YPd3In2 in No. 164 by DFT-r2SCAN => electronic DOS at the Fermi energy 0.41 per eV per atom
Pb2Mo2O(P2O7)2 in P-1 by r2SCAN+U => magnetization M 0.0 μB/atom